{"compound": "La₂CuGaSi", "space_group": "Cmcm, no. 63", "method": "DFT-r2SCAN", "cell volume V [Å³]": 477.8, "number of atoms in the cell": 20}
{"compound": "CsCO₃", "space_group": "R3̄c, no. 167", "method": "DFT-HSE06", "cell volume V (hexagonal axes) [Å³]": 727.8, "number of atoms in the cell": 30}